Calculations on CaMg2BiAs (P3m1) (at 300 K) with r²SCAN+rVV10 yield a force from third-order IFCs as % of that from second-order IFCs at classical thermal displacements of 20, a four-phonon percentage of the total scattering rate of heat-carrying phonons of 7 and an off-diagonal contribution to lattice thermal conductivity in percent of 2.
With r2SCAN, we obtain for Sc<sub>3</sub>Al<sub>3</sub>C<sub>2</sub>O<sub>5</sub> (P6<sub>3</sub>/mmc) a second-order elastic constant C<sub>11</sub> of 359 GPa, a second-order elastic constant C<sub>12</sub> of 104 GPa, a second-order elastic constant C<sub>13</sub> of 124 GPa, a second-order elastic constant C<sub>33</sub> of 329 GPa and a second-order elastic constant C<sub>44</sub> of 131 GPa.
Calculations on NaIn<sub>2</sub>As<sub>2</sub> (C2/m) with r²SCAN+rVV10 yield a ΔH<sub>f</sub> of -0.33 eV per atom.
With r2SCAN, we obtain for the (010) surface of InAuAs2 (C2/m) (3.7 Å film) a calculated electronic band gap of 0.25 eV.
Calculations on Li<sub>4</sub>IrCu (I422) with PET-OMat-S (machine-learned potential) yield a C11 of 39.95 GPa, a C12 of 41.21 GPa, a C13 of 27.77 GPa, a C33 of 150.8 GPa and a C44 of 18.39 GPa.
Calculations on SrCaCoO<sub>4</sub> (P-1) with r²SCAN+U yield a net magnetic moment μ of 0.00 μB/atom.
Calculations on the (101) surface of DyOs2Si2 (I4/mmm) (ending in half a plane of Dy over Os) with r2SCAN yield a displacement of surface dysprosium atoms away from the middle of the slab of -0.34 angstrom.
With r²SCAN with HSE06 band edges, we obtain for BaGa<sub>2</sub>Ge<sub>2</sub>O<sub>8</sub> (P2<sub>1</sub>/c) (remark: only lower bounds) a p-type limit of E<sub>F</sub> − E<sub>V</sub> of 2.40 eV and an E<sub>C</sub> − E<sub>F</sub> at the n-type dopability limit of 0.47 eV.
With r²SCAN+rVV10, we obtain for LiCeYS<sub>4</sub> (Imma) an electric field gradient V<sub>zz</sub> at Li of -0.029 ×10²¹ V/m², an asymmetry parameter η of the Li EFG tensor of 0.50, a magnitude of C<sub>Q</sub>(Li) of 0.029 MHz, a highest Li NQR frequency of 0.015 MHz, an electric field gradient V<sub>zz</sub> at Ce of -5.80 ×10²¹ V/m² and an asymmetry parameter η of the Ce EFG tensor of 0.95.
Calculations on anatase-type TaON with r2SCAN yield an average LO phonon energy of 82 meV.
Calculations on SrCu<sub>2</sub>Al (P6<sub>3</sub>/mmc) with r2SCAN yield a magnitude of C<sub>Q</sub>(Cu) of 32.5 MHz, a highest Cu NQR frequency of 16.3 MHz, an electric field gradient V<sub>zz</sub> at Al of 3.72 ×10²¹ V/m², an asymmetry parameter η of the Al EFG tensor of 0.00, a magnitude of C<sub>Q</sub>(Al) of 13.2 MHz and a highest Al NQR frequency of 3.96 MHz.
Calculations on Mg on the Cd site in Mg<sub>2</sub>CdS<sub>3</sub> (Fdd2) with DD-RSH-CAM yield a charge-state transition level (2+/0) referenced to the VBM of 0.64 eV and a charge-state transition level (2+/0) under the CBM of 3.83 eV.
Calculations on Ccce AuSn4(010) on Fm-3m PtIn2(110) with r²SCAN+rVV10 yield a work of interfacial separation of 1.25 J/m^2, a minimum atom–atom distance between film and substrate of 2.76 angstrom and a ΔΦ (film relative to the substrate) of -0.156 eV.
Calculations on Dy<sub>3</sub>Ni<sub>6</sub>Ga<sub>2</sub> (Im-3m) with r2SCAN yield a bare plasma frequency ω<sub>pl</sub> of 2.16 eV, a root-mean-square Fermi velocity of 2.02 ×10⁵ m/s and a product of resistivity and mean free path of 24.2 ×10⁻¹⁶ Ω m².
Calculations on CuNi<sub>2</sub>GeO<sub>6</sub> (R3) with r²SCAN+U yield a bulk modulus B of 209 GPa.
With r²SCAN+rVV10 with HSE06 band edges, we obtain for Cs on the Hg site in CsLiHgS<sub>2</sub> (Cmme) (in the growth that favours it most) an E<sub>form</sub> at the VBM (q = +1) of 2.12 eV, an E<sub>form</sub> at the VBM (q = 0) of 2.31 eV and an E<sub>form</sub> at the VBM (q = -1) of 4.30 eV.